DFT results

Hg4SSe2Te (I-42m) by HSE06 => conventional cell volume 478.8 Å³, number of formula units Z 2
A15 Ta by PBE => volume of the conventional unit cell 149.8 Å³, number of atoms in the cell 8
monoclinic Cu₁₀Hg₃Pb₅S₂₀Zn₂ (C2) by r²SCAN => cell volume 1726 Å³, number of formula units Z 2
MgZrIrAl (F-43m) by r²SCAN => cell volume V 264.9 Å³, number of atoms in the cell 16, volume per atom 16.56 Å³
tetragonal Ba₂BeN₂ (I4/mmm) by r²SCAN => unit-cell volume 204.5 Å³, number of atoms in the cell 10
tetragonal HfMg₃Pd₄ (P4/mmm) by PBEsol => volume of the unit cell (Z = 1) 130.3 Å³
tetragonal AgCuIn₈Ni₂ (P422) by optPBE-vdW => volume of the conventional unit cell (12 atoms) 250.3 Å³
Cs2RuF2IBr3 (Fmm2) by SevenNet-0 (machine-learned potential) (remark: doubtful: it relaxed to a cell whose proportions differ from the given one's by over 8%) => volume of the unit cell (36 atoms) 1244 Å³
triclinic Al₃Ga₂I₉Se (P1) by r²SCAN => unit cell volume (Z = 1) 676.0 Å³, volume per atom 45.07 Å³
PrGeSi (Imma) by r²SCAN (remark: doubtful: it relaxed to a cell whose proportions differ from the given one's by over 8%) => unit cell volume (Z = 4) 265.0 Å³
Ruddlesden-Popper Sr2TiO4 (I4/mmm) by PET-MAD-S 1.6+D3(BJ) (machine-learned potential) => cell volume 188.8 Å³, number of formula units Z 2
monoclinic Al₂Ga₂InSb₆Y (Cm) by LDA => unit cell volume 735.2 Å³, number of formula units Z 2
rhombohedral BrMgNZn (R3m) by PBE+D3(BJ) => unit cell volume (hexagonal axes) 178.2 Å³, number of formula units Z 3
CsKNbF6 (P-31c) by r²SCAN => conventional cell volume (18 atoms) 404.5 Å³
monoclinic Ge₂NiZr₂ (C2/m) by PBEsol => volume of the unit cell (20 atoms) 329.8 Å³
orthorhombic Gd₂In₅ (Cmmm) by r²SCAN => cell volume (Z = 4) 705.6 Å³